Simulation summary

formula; space group; system; functional; remark; highest phonon wavenumber at q = 0 (without LO–TO splitting) [cm-1]; experiment
Cu2HgGeS2Te2; Fmm2, orthorhombic; (010) in-plane biaxial strain of +1.6%; r²SCAN; without LO-TO splitting; 299; -
Al2GaB6; R-3m, rhombohedral; -; r²SCAN; without LO-TO splitting; 958; -
MgAg2SnS4; P-42m; -; PBEsol; without LO-TO splitting; 338; -
Bi2FeF8; C2/m, monoclinic; -; r2SCAN+U; without LO-TO splitting; 521; -
CdZn3SeTe3; Amm2, orthorhombic; -; Stillinger-Weber (force field); without LO-TO splitting; 297; -
Hf3Ir; Pm-3n, cubic; -; PBEsol; without LO-TO splitting; 215; -
ordered InP0.5As0.5; P3m1, trigonal; -; HISS; without LO-TO splitting; 347; -
HfSnSe3Te; P3m1; -; r2SCAN+rVV10; without LO-TO splitting; 253; -
FeRh2In; P4/mmm; -4.5% uniaxial strain along [100]; r²SCAN; without LO-TO splitting; 239; -
SnGeSi4; I-4m2, tetragonal; -; GAM; without LO-TO splitting; 462; -
Ca2NiSbO6; P-1, triclinic; -; r2SCAN+U; without LO-TO splitting; 699; -
Cs2SrMg2S4; C2/m, monoclinic; -; PBEsol; without LO-TO splitting; 385; -
gamma-GaSe; R3m, rhombohedral; -2% [1-100] uniaxial strain; HSE06+D3; without LO-TO splitting; 314; unstrained GaSe (γ, R3m): highest zone-centre phonon = 307.4 cm⁻¹ (single crystal, 298 K, A1 mode, Raman scattering)
SrAgP; P63/mmc, hexagonal; -; r2SCAN+rVV10; without LO-TO splitting; 249; -
UCoGa5; P4/mmm; -; r²SCAN; without LO-TO splitting; 254; -
ordered Sn0.5Ge0.5; Imm2, orthorhombic; -; r²SCAN; without LO-TO splitting; 251; -
POF; P21, monoclinic; -; r2SCAN+rVV10; without LO-TO splitting; 927; -
PoCl; C2/m, monoclinic; (001) in-plane biaxial strain of +0.75%; r2SCAN+D3(BJ); without LO-TO splitting; 254; -
Ba2N2H; C2/c, monoclinic; -; HSE06; without LO-TO splitting; 1351; -
CrPt6Cu; Fm-3m, cubic; -; PET-OMat-S (machine-learned potential); without LO-TO splitting; 214; -
MgZn4Se2Te3; R3m, rhombohedral; +1% [1-100] uniaxial strain; PBEsol; without LO-TO splitting; 300; -
KNaLaNbO5; P4/nmm, tetragonal; -; r²SCAN; without LO-TO splitting; 814; -
hexagonal YGaO3; P63cm, hexagonal; -; r²SCAN; without LO-TO splitting; 721; -
TlHHfF6; P1, triclinic; -; SevenNet-0 (machine-learned potential); without LO-TO splitting; 1624; -
MoRh2Al; P4/mmm, tetragonal; -; r²SCAN; without LO-TO splitting; 351; -
BiTiF7; P21, monoclinic; -; r²SCAN; without LO-TO splitting; 644; -
VCrO2; R-3m, rhombohedral; keeping the VMoO2 lattice; r²SCAN; "doubtful; without LO-TO splitting"; 643; -
GeSi5C5Sn; P3m1, trigonal; -; PET-MAD-S 1.6 (machine-learned potential); without LO-TO splitting; 909; -
Y2CoF8; C2/m, monoclinic; -; r2SCAN+U; without LO-TO splitting; 579; -
BaLaS2F; P4/nmm, tetragonal; (100) in-plane biaxial strain of -1%; r²SCAN; without LO-TO splitting; 375; -
LiGaGe-type LiZnSb; -; -; PBEsol; without LO-TO splitting; 258; -
LiCu3TiTe4; P-43m, cubic; +4.5% (111) biaxial strain, out-of-plane dimension fixed; PBEsol; without LO-TO splitting; 286; -